Computed values

Compound & Symmetry & Theory & Remark & Result \\
\hline
Zr2B & R-3m & vdW-DF3-opt2 & - & cell volume V (hexagonal axes) 300.6 Å³; number of formula units Z 6 \\
MgNi3PdPt4 & Fmm2, no. 42 & EAM (force field) & - & cell volume V (Z = 4) 506.5 Å³; volume per atom 14.07 Å³ \\
AuInSn2 & P4mm, no. 99 & r2SCAN meta-GGA & - & unit cell volume 95.47 Å³; number of formula units Z 1; volume per atom 23.87 Å³ \\
S2ScSr & R-3m, no. 166 & GGA-PBEsol & - & volume of the conventional unit cell (hexagonal axes, 12 atoms) 251.5 Å³ \\
TaW2 & I4/mmm, no. 139 & DFT-LDA & - & unit cell volume 95.18 Å³; number of formula units Z 2 \\
BiBrCa4Te2 & Cccm, no. 66 & PET-OMat-S+D3(BJ) (machine-learned potential) & - & unit-cell volume (Z = 4) 994.0 Å³ \\
Al2O7Sn2 & C2/m, no. 12 & GGA-PBEsol & doubtful: it relaxed to a cell whose proportions differ from the given one's by over 8% & unit cell volume 278.0 Å³; number of atoms in the cell 22; volume per atom 12.63 Å³ \\
AuCClO & Cmcm, no. 63 & r2SCAN+rVV10 & - & unit cell volume 325.1 Å³; number of formula units Z 4 \\